Simulation summary

Crystal, Method, Remark, Result
Ga(010) contact to 1L-WSe2, r2SCAN+rVV10, -, unrelaxed work of separation 0.418 J/m²; spacing 2.997 Å; work function of the contact 4.723 eV
Tl(0001) contact to 1L-α-In2Se3 (tetrahedral In down), r2SCAN+rVV10, -, unrelaxed work of separation 0.377 J/m²; spacing 3.19 Å; work function of the contact 3.60 eV; change of vacuum level on adding the sheet 1.78 eV
TiN(110) contact to 1L-MoSi2N4, r2SCAN+rVV10, -, unrelaxed work of separation 0.751 J/m²; spacing 2.651 Å; work function of the contact 3.078 eV; change of vacuum level on adding the sheet 0.330 eV
Cu(100) contact to 1L-Bi2Te3, r2SCAN+rVV10, -, unrelaxed work of separation 1.15 J/m²; spacing 2.30 Å; work function of the contact 4.64 eV; change of vacuum level on adding the sheet -0.304 eV
Re(0001) contact to 1L-GaTe, r2SCAN+rVV10, -, unrelaxed work of separation 1.153 J/m²; spacing 2.592 Å; work function of the contact 5.160 eV; change of vacuum level on adding the sheet -1.106 eV
monolayer PdS2 on PdTe2, r2SCAN+rVV10, -, unrelaxed work of separation 0.307 J/m²; spacing 3.12 Å; work function of the contact 4.80 eV; change of vacuum level on adding the sheet -0.0692 eV
monolayer phosphorene on Hf(0001), r2SCAN+rVV10, the sheet didn't stay whole, unrelaxed work of separation 4.89 J/m²; spacing 1.90 Å; work function of the contact 4.51 eV; change of vacuum level on adding the sheet -0.0604 eV
HfTe2 contact to 1L-WS2, r2SCAN+rVV10, -, unrelaxed work of separation 0.261 J/m²; spacing 3.534 Å; work function of the contact 4.886 eV; change of vacuum level on adding the sheet -0.006 eV